Computed values

compound	space group	functional	remark	result
Pd$_4$IrCo$_4$	No. 139	r²SCAN	-	unit cell volume 238.5 Å³; number of atoms in the cell 18; volume per atom 13.25 Å³
ordered Hf$_{0.5}$Zr$_{0.5}$Zn	No. 99	vdW-DF3-opt2	-	unit cell volume (4 atoms) 71.91 Å³
In$_2$Pd$_4$LaSr	No. 187	r²SCAN	-	unit cell volume 182.2 Å³; number of formula units Z 1; volume per atom 22.78 Å³
Zr$_5$Si$_2$Sb$_2$	No. 64	r²SCAN	-	unit cell volume 753.1 Å³; number of atoms in the cell 36; volume per atom 20.92 Å³
TiTaN	No. 164	GGA-PBEsol	-	unit cell volume (Z = 2) 75.84 Å³; volume per atom 12.64 Å³
Na2Sr2OTe2	I4/mmm	r²SCAN+rVV10	-	unit cell volume 369.2 Å³; number of formula units Z 2
MgZn3O4	Pm	GGA-PBEsol	-	unit cell volume 94.86 Å³; number of atoms in the cell 8; volume per atom 11.86 Å³
Zn6S5Se	P3m1	Stillinger-Weber (force field)	-	unit cell volume (12 atoms) 243.9 Å³
Al$_3$B$_2$P$_5$	No. 44	PET-OMat-S (machine-learned potential)	-	unit cell volume 336.4 Å³; number of atoms in the cell 20; volume per atom 16.82 Å³
Bi$_2$MgCaCs$_2$	No. 115	PET-MAD-S 1.6 (machine-learned potential)	-	unit cell volume (Z = 1) 253.2 Å³
Zr$_3$LaN$_4$	No. 221	r²SCAN	-	unit cell volume 109.0 Å³; number of formula units Z 1; volume per atom 13.62 Å³
Gadox (GOS)	-	r²SCAN	-	unit cell volume 85.80 Å³; number of atoms in the cell 5
Mo$_2$SrO$_5$	No. 160	r²SCAN	-	unit cell volume (hexagonal axes) 1149 Å³; number of atoms in the cell 96
MnAg2	P4/nmm	GGA-PBEsol	not the ground state	unit cell volume (Z = 2) 92.95 Å³; volume per atom 15.49 Å³
BeMgSi$_2$As$_4$	No. 82	MN15	-	unit cell volume (16 atoms) 334.0 Å³
GaPt$_4$Fe$_3$	No. 47	LDA	-	unit cell volume (Z = 1) 106.6 Å³
AlIr$_3$V$_2$	No. 123	r²SCAN	-	unit cell volume 81.59 Å³; number of atoms in the cell 6; volume per atom 13.60 Å³
GaCo$_3$NbTa	No. 187	AM05	-	unit cell volume (Z = 2) 152.7 Å³; volume per atom 12.73 Å³
monazite lanthanum orthophosphate	-	r²SCAN, at 300 K with vibrations	-	unit cell volume (24 atoms) 312.0 Å³; volume per atom 13.00 Å³
ordered Cu$_2$Hf$_{0.5}$Zr$_{0.5}$Se$_3$	No. 6	rev-vdW-DF2	-	unit cell volume 258.3 Å³; number of atoms in the cell 12
Ga$_5$SmNd$_2$O$_{12}$	No. 142	r²SCAN	-	unit cell volume (Z = 8) 1957 Å³; volume per atom 12.23 Å³
wurtzite gallium(III) phosphide	-	PET-OMat-S (machine-learned potential)	-	unit cell volume 83.62 Å³; number of formula units Z 2
LaF	P63/mmc	r²SCAN	-	unit cell volume 78.92 Å³; number of atoms in the cell 4; volume per atom 19.73 Å³
BaSnO$_3$ (barium tin oxide)	No. 148	rigid-ion Morse (force field)	-	unit cell volume (hexagonal axes) 486.0 Å³; number of atoms in the cell 30
VCdBaO$_4$	No. 107	LDA	-	unit cell volume (Z = 2) 179.7 Å³
BiSF	No. 156	rev-vdW-DF2	-	unit cell volume (Z = 1) 61.67 Å³
ordered Mg$_{0.8}$Zn$_{0.2}$Se	No. 160	r²SCAN+rVV10	-	unit cell volume (hexagonal axes) 758.7 Å³; number of atoms in the cell 30
AlGa$_2$P$_3$	No. 44	vdW-DF-C09	-	unit cell volume 249.1 Å³; number of atoms in the cell 12
Tl$_2$MgSiTeSe$_3$	No. 8	GGA-PBEsol	-	unit cell volume (Z = 2) 431.4 Å³; volume per atom 26.96 Å³
Mg2SiO4	Fd-3m	r²SCAN	-	unit cell volume (56 atoms) 524.2 Å³; volume per atom 9.360 Å³
AgCu$_3$Ba$_2$O$_4$	No. 12	r²SCAN	-	unit cell volume 340.3 Å³; number of atoms in the cell 20
PaCa$_3$Na$_2$Se$_6$	No. 12	r²SCAN+rVV10	-	unit cell volume 617.5 Å³; number of formula units Z 2; volume per atom 25.73 Å³